DFT results

Within PBEsol, CuPt-ordered Ga2PAs (space group R3m) is found to have a unit cell volume (hexagonal axes) of 261.5 Å³, a number of formula units Z of 3 and a volume per atom of 21.79 Å³.
Within r2SCAN, Sr2AuZn (space group P21/m) is found to have a conventional cell volume (Z = 2) of 242.9 Å³ and a volume per atom of 30.36 Å³.
S3Se3Ti2Zr (space group R3) was studied in rev-vdW-DF2, where its unit cell volume (hexagonal axes) equals 576.8 Å³ and its number of formula units Z equals 3.
Lu2O4SbZr (space group P4/mmm) was studied in r2SCAN, where its volume of the unit cell (Z = 1) equals 123.4 Å³.
Within r2SCAN-L, N2SeU2 (space group P-3m1) is found to have a cell volume of 90.33 Å³ and a number of atoms in the cell of 5.
Within SevenNet-0 (machine-learned potential), CCaNi (space group P4_2/mmc) is found to have a unit cell volume of 92.09 Å³, a number of atoms in the cell of 6 and a volume per atom of 15.35 Å³.
Within r2SCAN, CuIn (space group R-3m) is found to have a unit cell volume (hexagonal axes) of 106.8 Å³ and a number of formula units Z of 3.
Al4GaInPd4 (space group C2/m) was studied in r2SCAN, where its unit cell volume (20 atoms) equals 334.3 Å³.